DFT results

| Compound | Space group | Method | ε″ (interband, 0.5 eV) | ε″ (interband, 0.75 eV) | ε″ (interband, 1 eV) | ε″ (interband, 1.25 eV) | ε″ (interband, 1.5 eV) | ε″ (interband, 2 eV) |
|---|---|---|---|---|---|---|---|---|
| HfRhIrSn | I-4m2 | r²SCAN | 47 | 24 | 21 | 27 | 27 | 19 |